compound; theory; remark; φ_Bn [eV]; φ_Bp [eV]
cubic TaC(100)/trigonal Mg3Nb6O11(01-12) stack; r²SCAN+rVV10 with HSE06 band edges; this method failed a lab check: a barrier's change between two metals on one substrate; 0.50; 0.69
Pm-3m TbZn(111) on R-3m Ba3V2O8(0001); r²SCAN+rVV10 with HSE06 band edges; "this method failed a lab check: a barrier's change between two metals on one substrate; 4f levels left out"; 0.48; 4.86
tetragonal YSi2(001)/hexagonal MoS2(0001) stack; r²SCAN+rVV10 with HSE06 band edges; this method failed a lab check: a barrier's change between two metals on one substrate; 0.39; 1.05
SiGe(100)/LaZn4 interface; r²SCAN with HSE06 band edges; this method failed its lab check; 0.47; 0.56
orthorhombic YGe(010)/orthorhombic Ba5Sb4(100) stack; r²SCAN+rVV10 with HSE06 band edges; this method failed a lab check: a barrier's change between two metals on one substrate; 0.359; 0.355
Sc on In2AsP(110); r²SCAN with HSE06 band edges; "this method failed a lab check: a barrier's change between two contacts on one III–V crystal; this method failed a lab check: a barrier's change between two nitrides or other such compounds on Si or Ge"; -0.08; 0.83
CdZnTe2(110)/Sb interface; r²SCAN with HSE06 band edges; "this method failed a lab check: a barrier's change between two contacts on one III–V crystal; this method failed a lab check: a barrier's change between two nitrides or other such compounds on Si or Ge"; 0.910; 0.567
R32 Ni3Se2(10-11) on F-43m GaSb(110); r²SCAN+rVV10 with HSE06 band edges; this method failed a lab check: a barrier's change between two metals on one substrate; 0.50; 0.12
AlN(10-10)/YRh5 interface; r²SCAN with HSE06 band edges; this method failed its lab check; 2.88; 2.73
Ga2AsP(001)/Er interface; r²SCAN with HSE06 band edges; "this method failed a lab check: a barrier's change between two contacts on one III–V crystal; this method failed a lab check: a barrier's change between two nitrides or other such compounds on Si or Ge; 4f levels left out"; 0.86; 0.95
rock-salt LaBi(100)/trigonal La2O3(0001) stack; r²SCAN+rVV10 with HSE06 band edges; this method failed a lab check: a barrier's change between two metals on one substrate; 2.08; 3.19
V(110)/ML arsenene contact; r²SCAN+rVV10 with HSE06 band edges; "the sheet didn't stay whole; this method failed a lab check: a barrier's change between two contacts, against spectra"; 0.829; 1.28